First-principles data

| Formula | Space group | Case | Theory | Remark | Result |
|---|---|---|---|---|---|
| barium divanadate | P-1 | holes | HSE06+SOC | - | Seebeck coefficient at 600 K (doping 1e+18 per cm³) 761 μV/K; Seebeck coefficient at 600 K (doping 1e+19 per cm³) 563 μV/K; Seebeck coefficient at 600 K (doping 1e+20 per cm³) 364 μV/K; Seebeck coefficient at 600 K (doping 1e+21 per cm³) 161 μV/K |
| VPb2Br6 | C2/m | - | LDA | without LO-TO splitting | top optical phonon 242 cm⁻¹ |
| Ca2Ir3Pb | R-3m | - | rSCAN | - | density of states within about 0.2 eV of the Fermi level 0.823 states/eV per atom |
| SrCuMnS3 | P21/m | - | r2SCAN | - | states at the Fermi level per eV per atom of its element (Sr 4d) 0.070; states at the Fermi level per eV per atom of its element (Cu 3d) 0.50; states at the Fermi level per eV per atom of its element (Mn 3d) 0.33; states at the Fermi level per eV per atom of its element (S 3p) 0.47 |
| RbInW2O8 | P-3m1 | holes | HSE06+SOC | - | highest power factor over relaxation time (300 K) 22 ×10¹⁰ W/(m K² s); highest power factor over relaxation time (600 K) 27 ×10¹⁰ W/(m K² s); highest power factor over relaxation time (900 K) 28 ×10¹⁰ W/(m K² s) |
| Cd3BeSeTe3 | Pmm2 | cell parameters taken from Hg3BeSeTe3 | PBEsol | - | lowest optical phonon at the zone centre (negative if imaginary) 37.00 cm⁻¹ |
| Li3HgN | Pm-3m | - | r2SCAN | - | shear modulus 32 GPa; Young's modulus 78 GPa |
| Au3Zn | P4/mmm | - | HSE12 | - | lowest optical phonon at the zone centre (negative if imaginary) 57.07 cm⁻¹ |
| ordered Hf0.5Zr0.5O2 | Pc | H interstitial defect adjacent to Sr at the Hf position, ordered alloy | HSE06 | the host may rearrange around Sr_Hf–H_i(+2); the host may rearrange around Sr_Hf(+2) | binding energy (positive if they attract) (Fermi level at the host's own trapped hole's level) -0.04 eV |
| BaAgAuSe2 | Cmme | - | r²SCAN+SOC | The undoped crystal's own electrons and holes change the coefficient by 10 μV/K or more up to 10¹⁸ per cm³ at 900 K, and the second set's often at heavier doping and lower temperature too. Those values hang on the gap, and on giving electrons and holes the same relaxation time. r2SCAN usually makes a gap too narrow. HSE06 gives these bands a gap of 1.26 eV | undoped Seebeck coefficient (600 K) -58 μV/K; undoped Seebeck coefficient (900 K) -65 μV/K |
| β-gallium sesquioxide | - | Ga vacancy adjacent to Be at the Ga position | r2SCAN | Be_Ga–v_Ga can rearrange into a lower defect | metastable transition level above valence band (-1/-2) 0.74 eV |
| La3Ag8Al3 | C2/m | - | r2SCAN | - | interband ε2 (0.5 eV) 90; interband ε2 (0.75 eV) 50; interband ε2 (1 eV) 36; interband ε2 (1.25 eV) 27; interband ε2 (1.5 eV) 22; interband ε2 (2 eV) 17 |